## orthorhombic NaClO4 (Cmcm)
r²SCAN+rVV10 results
enthalpy of formation: -0.71 eV atom⁻¹
expt.: formation enthalpy -383.3 kJ/mol (298 K)

## SnCs2O2S (Cmcm, no. 63)
PBE results
enthalpy of formation: -1.42 eV atom⁻¹

## GaCsSe2 (I-4, no. 82)
PBE results
enthalpy of formation: -0.95 eV atom⁻¹

## ZrCeBa2O6 (C2/m, no. 12)
r2SCAN results
enthalpy of formation: -3.50 eV atom⁻¹

## TaHfCN (P4/mmm, no. 123)
PBEsol results
enthalpy of formation: -1.15 eV atom⁻¹

## InBaKAs2 (Cmc21, no. 36)
HSE06 results
enthalpy of formation: -0.77 eV atom⁻¹

## MoCrKS4 (Pm, no. 6)
r²SCAN+rVV10 results
enthalpy of formation: -1.01 eV atom⁻¹

## blue gold (In2Au)
r2SCAN results
enthalpy of formation: -0.31 eV atom⁻¹
expt.: formation enthalpy -18 kcal/mol (298.15 K)

## Mg2FeF6 (Fm-3m)
PBEsol results
enthalpy of formation: -2.21 eV atom⁻¹

## Na3CO3F (R32, no. 155)
r2SCAN results
enthalpy of formation: -2.06 eV atom⁻¹

## CrFe4LiO8 (C2/m, no. 12)
r²SCAN+U results
enthalpy of formation: -1.90 eV atom⁻¹

## Os2SrGe2 (I4/mmm, no. 139)
r2SCAN results
enthalpy of formation: -0.26 eV atom⁻¹

## Mg3NF3 (Pm-3m, no. 221)
r2SCAN results
enthalpy of formation: -2.81 eV atom⁻¹

## InAl2As3 (P3m1)
r2SCAN results
enthalpy of formation: -0.53 eV atom⁻¹

## Cd3Se2Br2 (Pmc21)
r²SCAN+D4 results
enthalpy of formation: -0.85 eV atom⁻¹

## FeCa6N5 (P63/mcm, no. 193)
r2SCAN results
enthalpy of formation: -0.95 eV atom⁻¹

## InKBr2 (Pnma, no. 62)
r²SCAN+rVV10 results
enthalpy of formation: -1.32 eV atom⁻¹

## AlCr3B2 (Pmmm, no. 47)
r2SCAN results
enthalpy of formation: -0.30 eV atom⁻¹

## BiLi2Na (Fm-3m, no. 225)
r²SCAN+rVV10 results
enthalpy of formation: -0.61 eV atom⁻¹

## MnVO4·H2O (C2/c)
r2SCAN results
enthalpy of formation: -1.92 eV atom⁻¹

## CdAsP (I212121)
HSE06 results
enthalpy of formation: -0.13 eV atom⁻¹

## HB4O5F3 (Pc, no. 7)
r2SCAN results
enthalpy of formation: -2.52 eV atom⁻¹

## Cd3SCl4 (P3m1, no. 156)
PBE+D3 results
enthalpy of formation: -1.04 eV atom⁻¹

## PaScSr2O6 (I4/m, no. 87)
PBE results
enthalpy of formation: -3.34 eV atom⁻¹